Calculated properties

According to r2SCAN, Sc2HfC2I (space group P63/mmc) has a formation energy per atom of -0.94 eV/atom.